1. tetragonal Y2FeCuC (space group P4/mmm): r2SCAN meta-GGA ω_p 2.76 eV, rms electron group velocity at E_F 3.67 ×10⁵ m/s, resistivity–mean free path product (ρλ) 25.3 ×10⁻¹⁶ Ω m², smallest intraband plasma frequency 2.71 eV, largest principal plasma frequency 2.85 eV, resistivity scaling figure of merit ρλ for the best axis 24.4 ×10⁻¹⁶ Ω m²
2. hexagonal YbRh3B2 (space group P6/mmm): r2SCAN meta-GGA ω_p 2.72 eV, rms electron group velocity at E_F 2.24 ×10⁵ m/s, resistivity–mean free path product (ρλ) 24.6 ×10⁻¹⁶ Ω m², smallest intraband plasma frequency 2.41 eV, largest principal plasma frequency 3.27 eV, resistivity scaling figure of merit ρλ for the best axis 17.2 ×10⁻¹⁶ Ω m²
3. orthorhombic NbSbTe4 (space group Cmc21): r2SCAN+rVV10 ω_p 1.28 eV, rms electron group velocity at E_F 3.07 ×10⁵ m/s, resistivity–mean free path product (ρλ) 105 ×10⁻¹⁶ Ω m², smallest intraband plasma frequency 0.78 eV, largest principal plasma frequency 1.48 eV, resistivity scaling figure of merit ρλ for the best axis 85.4 ×10⁻¹⁶ Ω m²
4. Ba2AuAt (space group R-3m): r2SCAN+rVV10 ω_p 1.20 eV, rms electron group velocity at E_F 3.32 ×10⁵ m/s, resistivity–mean free path product (ρλ) 119 ×10⁻¹⁶ Ω m², smallest intraband plasma frequency 0.66 eV, largest principal plasma frequency 1.39 eV, resistivity scaling figure of merit ρλ for the best axis 89.9 ×10⁻¹⁶ Ω m²
5. tetragonal FePd5Cu4 (space group P4/mmm): r2SCAN meta-GGA ω_p 4.89 eV, rms electron group velocity at E_F 5.93 ×10⁵ m/s, resistivity–mean free path product (ρλ) 14.4 ×10⁻¹⁶ Ω m², smallest intraband plasma frequency 4.79 eV, largest principal plasma frequency 4.94 eV, resistivity scaling figure of merit ρλ for the best axis 13.7 ×10⁻¹⁶ Ω m²
6. monoclinic CrNi8Ir2 (space group C2/m): r2SCAN meta-GGA ω_p 3.32 eV, rms electron group velocity at E_F 2.10 ×10⁵ m/s, resistivity–mean free path product (ρλ) 10.8 ×10⁻¹⁶ Ω m², smallest intraband plasma frequency 2.83 eV, largest principal plasma frequency 3.84 eV, resistivity scaling figure of merit ρλ for the best axis 8.47 ×10⁻¹⁶ Ω m²
7. cubic Zr4Os2C (space group Fd-3m): r2SCAN meta-GGA ω_p 1.97 eV, rms electron group velocity at E_F 2.06 ×10⁵ m/s, resistivity–mean free path product (ρλ) 28.7 ×10⁻¹⁶ Ω m²
8. ThAg2 (space group P6/mmm): r2SCAN meta-GGA ω_p 4.03 eV, rms electron group velocity at E_F 5.59 ×10⁵ m/s, resistivity–mean free path product (ρλ) 17.9 ×10⁻¹⁶ Ω m², smallest intraband plasma frequency 3.93 eV, largest principal plasma frequency 4.23 eV, resistivity scaling figure of merit ρλ for the best axis 17.9 ×10⁻¹⁶ Ω m²
9. tetragonal ScPd2Sb (space group I4/mmm): r2SCAN meta-GGA ω_p 1.85 eV, rms electron group velocity at E_F 3.41 ×10⁵ m/s, resistivity–mean free path product (ρλ) 56.5 ×10⁻¹⁶ Ω m², smallest intraband plasma frequency 1.81 eV, largest principal plasma frequency 1.92 eV, resistivity scaling figure of merit ρλ for the best axis 56.3 ×10⁻¹⁶ Ω m²
10. MgRh4Zn8 (space group I4/mmm): r2SCAN meta-GGA ω_p 6.22 eV, rms electron group velocity at E_F 8.88 ×10⁵ m/s, resistivity–mean free path product (ρλ) 11.6 ×10⁻¹⁶ Ω m², smallest intraband plasma frequency 4.83 eV, largest principal plasma frequency 6.81 eV, resistivity scaling figure of merit ρλ for the best axis 9.85 ×10⁻¹⁶ Ω m²
11. tetragonal Ba2Zn4InSn3 (space group P-4m2): r2SCAN meta-GGA ω_p 3.86 eV, rms electron group velocity at E_F 7.54 ×10⁵ m/s, resistivity–mean free path product (ρλ) 28.6 ×10⁻¹⁶ Ω m², smallest intraband plasma frequency 1.66 eV, largest principal plasma frequency 4.58 eV, resistivity scaling figure of merit ρλ for the best axis 21.3 ×10⁻¹⁶ Ω m²
12. monoclinic La2AuSn2 (space group C2/m): r2SCAN meta-GGA ω_p 1.89 eV, rms electron group velocity at E_F 3.10 ×10⁵ m/s, resistivity–mean free path product (ρλ) 48.5 ×10⁻¹⁶ Ω m², smallest intraband plasma frequency 1.60 eV, largest principal plasma frequency 2.17 eV, resistivity scaling figure of merit ρλ for the best axis 39.9 ×10⁻¹⁶ Ω m²
13. orthorhombic BaCa2Ga4 (space group Immm): r2SCAN meta-GGA ω_p 2.96 eV, rms electron group velocity at E_F 3.88 ×10⁵ m/s, resistivity–mean free path product (ρλ) 23.1 ×10⁻¹⁶ Ω m², smallest intraband plasma frequency 2.49 eV, largest principal plasma frequency 3.58 eV, resistivity scaling figure of merit ρλ for the best axis 15.9 ×10⁻¹⁶ Ω m²
14. Sr2NiPd4Ge3 (space group P-4m2): r2SCAN meta-GGA ω_p 3.56 eV, rms electron group velocity at E_F 4.14 ×10⁵ m/s, resistivity–mean free path product (ρλ) 17.4 ×10⁻¹⁶ Ω m², smallest intraband plasma frequency 2.09 eV, largest principal plasma frequency 4.10 eV, resistivity scaling figure of merit ρλ for the best axis 13.5 ×10⁻¹⁶ Ω m²
15. VNi3Ir (space group Cm): r2SCAN meta-GGA ω_p 3.20 eV, rms electron group velocity at E_F 2.08 ×10⁵ m/s, resistivity–mean free path product (ρλ) 11.9 ×10⁻¹⁶ Ω m², smallest intraband plasma frequency 2.99 eV, largest principal plasma frequency 3.33 eV, resistivity scaling figure of merit ρλ for the best axis 10.7 ×10⁻¹⁶ Ω m²
16. Rb3MnNp2Te6 (space group C2/m): r2SCAN+rVV10 ω_p 0.95 eV, rms electron group velocity at E_F 2.44 ×10⁵ m/s, resistivity–mean free path product (ρλ) 149 ×10⁻¹⁶ Ω m², smallest intraband plasma frequency 0.10 eV, largest principal plasma frequency 1.17 eV, resistivity scaling figure of merit ρλ for the best axis 98.1 ×10⁻¹⁶ Ω m²